RPA@r²SCAN predicts that the lead sulfide PbS in I4/mmm has a heat of formation of -0.71 eV/atom. Experimentally, PbS (Fm-3m) has a formation enthalpy of -100.4 kJ/mol (298 K).
DFT-r2SCAN gives the aluminum hafnium titanium nitride AlHf₆TiN₁₀ in Cm a heat of formation of -1.75 eV/atom.